Computed values

DFT (r2SCAN) predicts that TiZn2Si (P4/mmm) has a C_abs/V of a small sphere in water (400–700 nm) of 12 μm²/μm³ and a C_abs/V of a small sphere in water (700–1350 nm) of 6.5 μm²/μm³. r2SCAN+rVV10 with HSE06 band edges predicts that hexagonal WS2(0001) on a monoclinic As2S3(010) substrate has a valence band offset Ev(WS2) − Ev(As2S3) of 0.777 eV and a conduction band offset Ec(WS2) − Ec(As2S3) of -0.424 eV. r2SCAN+U predicts that Cr(OH)F (P212121) has a F-site Vzz of 5.27 ×10²¹ V/m² and a (Vxx − Vyy)/Vzz at the F site of 0.43. vdW-DF2 predicts that Ga substituting for Ni in MgRh2NiN (P4/mmm) (1 in 6) (remark: doubtful: it includes the strain energy of another functional's geometry) has a substitution energy E_sub of 0.68 eV. r2SCANh predicts that Sn2(PO4)2(SO4) (Cc) has a formation energy from the elements of -1.97 eV per atom. r2SCAN with HSE06 band edges predicts that the point defect Ge_At in GeAt4O12 (P-1) (crystallographic site 2i, (x, y, z) = (0.01, 0.72, 0.33)) has a ZPL position for hole capture by a center of charge -2 of 2.23 eV, a lattice relaxation energy for hole capture by the -2 charge state of 1.23 eV, an average phonon energy ⟨ħω⟩ for hole trapping at a defect of charge -2 of 32 meV, a classical activation energy for non-radiative capture of a hole by the defect with charge -2 of 0.20 eV, a luminescence band maximum for radiative capture of a hole by the defect with charge -2 of 0.99 eV and an emission FWHM at 300 K for hole capture in charge state -2 of 0.63 eV. DFT (r2SCAN) predicts that CsAlF4·2H2O (C2/c) has an average electron effective mass of 0.51 m_0. DFT (r2SCAN) predicts that Ti3Pt2Ni (P21/m) (remark: doubtful: it relaxed to a cell whose proportions differ from the given one's by over 8%) has a bulk modulus B of 166 GPa. DFT (r2SCAN) predicts that Ni2Cu3Au2 (C2/m) has a mean Ni Bader volume of 11.1 Å^3, a mean Cu Bader volume of 11.1 Å^3 and a mean Au Bader volume of 17.6 Å^3. r2SCAN+rVV10 predicts that NaAg2BiI6 (R3) has a shortest Ag–I bond length of 2.99 Å, a shortest Bi–I bond length of 3.08 Å and a shortest Na–I bond length of 3.12 Å. r2SCAN+U and HSE06 gives LaMnO4 (P21/c) a strongest IR peak position of 744 cm-1, an intensity of the strongest IR band of 1014 km/mol, a sum of infrared (IR) band intensities of 5309 km/mol and a frequency of the highest polar LO mode of 912 cm-1. DFT (r2SCAN) predicts that Ca5PtAu4 (P4/mmm) has a D(EF) of 0.54 per eV per atom. r2SCAN+rVV10 gives NaBa3TaS6 (R-3c) (600 K) a κ_lat (a axis) of 0.95 W/m-K, a b-axis lattice thermal conductivity of 0.95 W/m-K and a LTC along the c-axis of 0.94 W/m-K. r2SCAN+U gives Sr2CoO3Cl (P21/m) a magnetization M of 0.00 μB per atom. DFT (PBEsol) gives Ni4SnSiO8 (F-43m) (P = 4 GPa) a min. optical phonon freq. at Γ (imag. as negative) of 139.4 cm-1. r2SCAN+U gives a random alloy of NiMn0.25Cu0.75F6 (R-3) a volume of 11.3 Å^3/atom.